DFT results

According to PET-OMat-S+D3(BJ) (machine-learned potential), zinc germanium nitride (ZnGeN2) in P3m1, No. 156 ((0001) plane strained biaxially by +2.25%, remaining dimensions unchanged) has a lowest Γ-point phonon frequency excluding acoustic modes (imaginary reported as negative) of 123.8 cm-1.